Task: estimate the r2SCAN+rVV10 result for Ge1 Na2 Se4 Zn1 (I-4, no. 82).
Answer: Zn 3d PDOS per atom integrated over occupied states 10, DOS-weighted average of E − E$_{VBM}$ over occupied Zn 3d states -6.22 eV, Ge 4s PDOS per atom integrated over occupied states 1.3, DOS-weighted average of E − E$_{VBM}$ over occupied Ge 4s states -9.48 eV, Ge 4p PDOS per atom integrated over occupied states 2.2 and Se 4p PDOS per atom integrated over occupied states 4.9

Q: What does r2SCAN give for Cu2 Hf2 In2 Ni1 Pd1 (P-4m2, no. 115)?
A: The Hf 5d PDOS per atom integrated over occupied states is 3.2, the E$_{F}$-referenced center of mass of the occupied Hf 5d partial DOS is -2.57 eV, the Ni 3d PDOS per atom integrated over occupied states is 8.9, the E$_{F}$-referenced center of mass of the occupied Ni 3d partial DOS is -1.88 eV, the Pd 4d PDOS per atom integrated over occupied states is 9.2 and the E$_{F}$-referenced center of mass of the occupied Pd 4d partial DOS is -3.72 eV.